[r2SCAN meta-GGA] CaCu3Y (space group Cmcm, #63): R at λ = 450 nm = 49 %, R at λ = 550 nm = 66 %, R at λ = 633 nm = 73 %, R at λ = 650 nm = 73 %
[r2SCAN meta-GGA] Au4Sc5Zr (space group P4/mmm, #123): R at λ = 450 nm = 34 %, R at λ = 550 nm = 43 %, R at λ = 633 nm = 53 %, R at λ = 650 nm = 55 %
[r2SCAN meta-GGA] Al3CoZr2 (space group P63/mmc, #194): R at λ = 450 nm = 50 %, R at λ = 550 nm = 53 %, R at λ = 633 nm = 52 %, R at λ = 650 nm = 52 %
[r2SCAN meta-GGA] La2NiGa8 (space group P4/mmm): R at λ = 450 nm = 66 %, R at λ = 550 nm = 69 %, R at λ = 633 nm = 67 %, R at λ = 650 nm = 67 %